Simulation summary

Compound, Symmetry, System, Theory, Result
Ta2MgC, "R3m, #160", -, MACE-MPA-0 (machine-learned potential), cell volume per atom 15.5 Å³/atom
CrGdSO6, "P-31c, #163", -, r2SCAN+U, n(Gd 5d) per atom summed over filled states 1.1; barycentre of the filled part of the Gd 5d band referenced to the valence band edge E_v -4.45 eV; n(Gd 4f) per atom summed over filled states 7.1; barycentre of the filled part of the Gd 4f band referenced to the valence band edge E_v -3.60 eV; n(Cr 3d) per atom summed over filled states 4.1; barycentre of the filled part of the Cr 3d band referenced to the valence band edge E_v -2.02 eV
Pm-3m YPt3(100) on Fm-3m Rh(100), -, -, r2SCAN+rVV10, separation work 4.64 J m⁻²; smallest cross-interface atomic separation 2.69 Å; work function of YPt3 minus that of Rh 0.130 eV
WSc2O5, "P21/c, #14", -, r2SCAN, cell volume per atom 11.4 Å³/atom
Np3Ba2S8, "C2/m, #12", -, r2SCAN+rVV10, N_V (300 K) 4.9e+20 per cm³; energy separation to the next valence band of the same spin 0.00 eV; energy distance to the opposite-spin VBM 0.77 eV
r-boron nitride, "R3m, #160", for T = 300 K, r2SCAN+rVV10, κ-weighted median phonon group velocity for transport along the least conductive direction 3.5 km s⁻¹; κ-weighted median phonon lifetime for transport along the least conductive direction 27 ps
stannite-type CZGeS, -, -, HSE06, net magnetic moment μ 0.00 Bohr magnetons per atom
MoV5, "C2/m, #12", -, r2SCAN, n(V 3d) per atom summed over filled states 3.9; mean energy of the filled vanadium 3d states measured from the Fermi level -1.53 eV; n(Mo 4d) per atom summed over filled states 5.5; mean energy of the filled molybdenum 4d states measured from the Fermi level -2.27 eV
manganese(IV) selenite, "P21/c, #14", for T = 600 K, r2SCAN+U, frequency ω at which the normalized cumulative κ_L of 100 nm grains reaches 50% 70 cm⁻¹; frequency ω at which the normalized cumulative κ_L of 100 nm grains reaches 90% 215 cm⁻¹
Pd2HgKF8, "P-1, #2", -, r2SCAN, spin polarisation of the current -100 %
Pt2Sr3O6, "C2/c, #15", for T = 600 K, r2SCAN, median mean free path Λ of thermal energy carriers 13 nm; thermal-conductivity-weighted median phonon group velocity 2.4 km s⁻¹; median phonon lifetime (heat-carrying modes) 5.1 ps
InGaNAs, "Pmn21, #31", under biaxial strain of -2% in the (001) plane, r2SCAN, min. optical phonon freq. at Γ (imag. as negative) 72.35 cm⁻¹